Computed values

Crystal	Symmetry	Functional	Result
Nd6Mg3O2N2Se6F2	P-1, triclinic	DFT (r2SCAN)	conventional cell volume 426.5 Å³; number of atoms in the cell 21
YAgGa	C2/m, monoclinic	DFT (r2SCAN)	conventional cell volume 252.0 Å³; number of formula units Z 4